Simulation summary

crystal  symmetry  method  result
Ni3Pd2  R-3m  EAM (force field)  unit cell volume (hexagonal axes) 191.7 Å³; number of formula units Z 3
PtNiCo6  Fm-3m  r2SCAN meta-GGA  cell volume (32 atoms) 368.6 Å³; volume per atom 11.52 Å³
CrN (chromium(III) nitride)  Imm2  r2SCAN meta-GGA  volume of the unit cell (36 atoms) 385.2 Å³
AlGaO3  Pm-3m  MACE-MPA-0 (machine-learned potential)  unit-cell volume 51.13 Å³; number of formula units Z 1
SrBa3O4  Pm-3m  r2SCAN meta-GGA  conventional cell volume 163.0 Å³; number of atoms in the cell 8; volume per atom 20.37 Å³
K2RbAsO4  I-42m  r2SCAN meta-GGA  cell volume (Z = 2) 307.7 Å³; volume per atom 19.23 Å³
MnP-type rhodium monoarsenide  -  r2SCAN meta-GGA  unit cell volume 124.9 Å³; number of atoms in the cell 8
covellite copper(II) sulphide  -  GGA-PBE  conventional cell volume (Z = 6) 207.4 Å³
MgTi2O4  Fd-3m  r2SCAN meta-GGA  cell volume V 605.9 Å³; number of formula units Z 8
TiMoSi4  P4/mmm  r2SCAN+SOC  conventional cell volume 81.97 Å³; number of formula units Z 1
SnAg2MgS4  I-42m  GGA-PBEsol  volume of the conventional unit cell (16 atoms) 371.5 Å³
1T-palladium ditelluride  -  rev-vdW-DF2  volume of the conventional unit cell 74.24 Å³; number of atoms in the cell 3; volume per atom 24.75 Å³